1. Au4InAl (space group P21/m): HSE06 calculated band gap 0.00 eV
2. zircon-type ScPO$_4$: r2SCAN shortest P–O bond length 1.54 angstrom, shortest Sc–O bond length 2.16 angstrom
3. Fe$_{15}$Co (space group Pm$\bar{3}$m): r2SCAN heat of formation -0.03 eV/atom
4. NbRe (space group Cmmm): r2SCAN calculated band gap 0.00 eV [experimental value: NbRe (phase not stated): band gap = 0 eV (a metal, no gap)]
5. PbPdF4 (space group I4/mcm): r2SCAN + spin-orbit coupling (remark: The undoped crystal's own electrons and holes change the coefficient by 10 μV/K or more up to 10¹⁹ per cm³ at 900 K, and the second set's often at heavier doping and lower temperature too. Those values, of which some even have their sign reversed, hang on the gap, and on giving electrons and holes the same relaxation time. r2SCAN usually makes a gap too narrow. HSE06 gives these bands a gap of 2.87 eV; The holes are so heavy that they may hop rather than move in bands, which the calculation assumes) undoped a-axis Seebeck coefficient at 900 K -680 uV/K, Seebeck tensor component S$_{cc}$ at 900 K without doping -727 uV/K
6. ordered ZnS$_{0.5}$Te$_{0.25}$Se$_{0.25}$ (space group I$\bar{4}$), 1 + 1 superlattice: Stillinger-Weber (force field) V/N 22.8 Å³ per atom
7. La$_4$Mg (space group I4/mmm): r2SCAN crystal density 5.38 g/cm3, energy relative to competing phases -14 meV per atom, atomization energy per atom 3.55 eV/atom, total DOS at the Fermi energy 0.90 per eV per atom
8. KNa6Au4 (space group P-6m2): r2SCAN ratio of absorption cross-section to particle volume for a small sphere suspended in water at wavelengths of 400 to 700 nm 40 μm²/μm³, ratio of absorption cross-section to particle volume for a small sphere suspended in water at wavelengths of 700 to 1350 nm 11 μm²/μm³
9. hexagonal La(0001) on a trigonal MgBr$_2$(0001) substrate: r2SCAN+rVV10 with HSE06 band edges (remark: this method failed a lab check: a barrier's change between two metals on one substrate) electron Schottky barrier 0.01 eV, hole Schottky barrier 5.45 eV
10. BiTiAsO$_5$ (space group P$\bar{1}$): r2SCAN+rVV10 V/N 13.9 Å³ per atom
11. Zn$_8$Ti$_7$TcN$_{16}$ (space group P1): r2SCAN (remark: the magnetic order is undecided) maximum local magnetic moment 0.50 μ_B, magnetization 0.03 T, energy by which FM order is favored over the best competing order 0.0 meV per magnetic atom
12. Sr$_3$MoO$_6$ (space group R$\bar{3}$): r2SCAN static k value 14.7
13. Nb$_3$Ir$_5$ (space group Cmmm): r2SCAN bulk modulus 291 GPa
14. Zr4NiRu (space group I422): r2SCAN ratio of absorption cross-section to particle volume for a small sphere suspended in water at wavelengths of 400 to 700 nm 13 μm²/μm³, ratio of absorption cross-section to particle volume for a small sphere suspended in water at wavelengths of 700 to 1350 nm 4.2 μm²/μm³
15. Ba4CaCu2Fe4F28 (space group C2): r2SCAN+U magnetization 0.43 T
16. a-In$_{14}$Si$_{19}$As$_7$Se$_{60}$: r2SCAN+rVV10 (remark: a learned potential made the glass) average Born effective charge of As 0.56 e, average Born effective charge of In 2.72 e, average Born effective charge of Se -1.43 e, average Born effective charge of Si 2.28 e